Simulation summary

MoP2 (space group Cmc21) was studied in PET-OMAD-S (machine-learned potential), where its unit cell volume equals 172.2 Å³, its number of atoms in the cell equals 12 and its volume per atom equals 14.35 Å³.